{"formula": "Ga2 Pd4 Y3", "sg": "C2/m", "xc": "r²SCAN", "ε2^inter(0.5 eV)": 84, "ε2^inter(0.75 eV)": 61, "ε2^inter(1 eV)": 40, "ε2^inter(1.25 eV)": 28, "ε2^inter(1.5 eV)": 22, "ε2^inter(2 eV)": 12}
{"formula": "Hf1 O6 Sn1 Ti1", "sg": "P4₂nm", "xc": "r²SCAN", "K/G": 2.07, "speed of longitudinal sound waves [km s⁻¹]": 7.24, "shear sound velocity [km s⁻¹]": 3.92, "mean sound velocity vm [km s⁻¹]": 4.37, "Debye temp. [K]": 574, "minimum lattice thermal conductivity κ_min [W m-1 K-1]": 1.6}